Computed values

Calculations on GaFe [#221] with PBEsol yield a M_tot of 0.65 μB per formula unit.
With RPBE, we obtain for TaFe2 [#194] a magnetic moment per formula unit of 0.98 μB.
Calculations on Ca2YF7 [#71] with r²SCAN yield a magnetic moment of 0.00 μB/formula unit.
With r²SCAN, we obtain for ReCo [Pmma] a M_tot of 0.00 μB per formula unit.